First-principles data

Within r²SCAN+U, trigonal CeCrF6 (P312, trigonal) (remark: the magnetic order is undecided) is found to have a net moment of 0.50 μB/atom.
Within r²SCAN, orthorhombic Sc3Zn11 (Immm, orthorhombic) is found to have an interband ε2 (3 eV) of 12 and an interband ε2 (5 eV) of 8.6.
Within r²SCAN+rVV10, monoclinic Ca2GaBiP (P2_1/m, monoclinic) is found to have a unscreened plasma energy of free electrons of 2.18 eV, a least unscreened plasma energy over polarisations of 1.50 eV, a lowest plasmon of 13.22 eV, a sunlight absorbed by an opaque piece of 64 %, a daylight through a 10 nm film of 40 % and a width of hyperbolic range of 0.00 eV.
hexagonal Mg2PtGe (P6_3/mmc, hexagonal) was studied in r²SCAN, where its electrons per atom (filled shells, Pt 5d) equals 9.2, its band centre from the Fermi level (filled shells, Pt 5d) equals -4.53 eV, its electrons per atom (filled shells, Ge 4s) equals 1.6, its band centre from the Fermi level (filled shells, Ge 4s) equals -9.54 eV, its electrons per atom (filled shells, Ge 4p) equals 3.6 and its band centre from the Fermi level (filled shells, Ge 4p) equals -4.04 eV.